First-principles data

* Cs3LiTi7O16 (P1), Ti on Li's site: r²SCAN with HSE06 band edges (remark: further charges may be stable) unpaired electrons (charge +3) 0.00, unpaired electrons (charge +2) 1
* RbTmP₄O₁₂ (P2₁/c), native O interstitial: r²SCAN with HSE06 band edges unpaired electrons (charge +2) 0.00, unpaired electrons (charge +1) 1, unpaired electrons (charge 0) 0.00, unpaired electrons (charge -1) 1, unpaired electrons (charge -2) 0.00
* Ag2GaAlS4 (I-4), Ag on Ga's site: r²SCAN with HSE06 band edges unpaired electrons (charge 0) 2, unpaired electrons (charge -1) 1, unpaired electrons (charge -2) 0.00
* LiTaO₂ (P6₃/mmc), vacancy on the O sublattice: r²SCAN with HSE06 band edges unpaired electrons (charge 0) 0.00, unpaired electrons (charge -1) 1, unpaired electrons (charge -2) 0.00
* moganite (SiO₂), C-on-O substitution, 8f lattice site located at 0.21, 0.43, 0.69: r²SCAN with HSE06 band edges (remark: further charges may be stable) unpaired electrons (charge +4) 0.00, unpaired electrons (charge +2) 0.00, unpaired electrons (charge 0) 2, unpaired electrons (charge -1) 1, unpaired electrons (charge -2) 0.00
* Ba2MgB6O12 (R-3), Mg vacancy: r²SCAN with HSE06 band edges unpaired electrons (charge +2) 0.00, unpaired electrons (charge +1) 1, unpaired electrons (charge 0) 0.00, unpaired electrons (charge -1) 1, unpaired electrons (charge -2) 0.00
* KLiYF₅ (P2₁/c), vacancy on the F sublattice, Wyckoff 4e, x = 0.04, y = 0.51, z = 0.82: r²SCAN with HSE06 band edges unpaired electrons (charge +1) 0.00, unpaired electrons (charge 0) 1, unpaired electrons (charge -1) 0.00
* CuBSeS (Cc), antisite Se on the B sublattice: r²SCAN with HSE06 band edges unpaired electrons (charge +1) 0.00, unpaired electrons (charge 0) 1, unpaired electrons (charge -1) 0.00, unpaired electrons (charge -2) 1